{"compound": "Co₂Ag", "space_group": "I4/mmm", "method": "EAM (force field)", "unit-cell volume [Å³]": 79.97, "number of formula units Z": 2}
{"compound": "Cr₃GeO₆", "space_group": "R3̄", "method": "r2SCAN+U", "unit-cell volume (hexagonal axes, 60 atoms) [Å³]": 666.0, "volume per atom [Å³]": 11.10}